Calculations on monoclinic PbGd<sub>2</sub>Te<sub>4</sub> in P2/m with r2SCAN+rVV10 yield a density of 6.83 g/cm³, an energy above competing phases of 39 meV/atom and a cohesive energy of 4.38 eV/atom. Calculations on monoclinic NbOCl<sub>2</sub> in C2 (gap: G0W0, wavelength: 589, thickness: 500) with an independent-particle absorption spectrum (r2SCAN+rVV10, shifted to G0W0's gap) yield a calculated height of the onset of absorption above the band gap of 0.16 eV, a refractive index at 589 nm of 2.34 and a birefringence at 589 nm of 0.602.